First-principles data

## K₄CdSbAs [R3m]
DFT (r2SCAN) results
mean atomic volume: 41.7 A^3/atom

## CaYCuTe₂Se [Cmcm]
r2SCAN+rVV10 results
electron DOS effective mass: 0.68 m_0
effective density of states in the conduction band at room temperature: 1.4e+19 cm^-3
splitting between the lowest and second-lowest conduction bands: 0.33 eV
m_h*: 0.56 m_0
hole density-of-states effective mass: 0.57 m_0
hole effective density of states (Nv) at room temperature: 1.1e+19 cm^-3

## SrMnF₆ [P3̄1c]
r2SCAN+U results
magnetic moment per atom: 0.00 μB/atom

## Ba(AsF₆)F [P1̄], Y substituting for Ba
r2SCAN with HSE06 band edges results
trap level E_t − E_v (+/−): 3.96 eV
trap depth E_c − E_t (+/−): 2.43 eV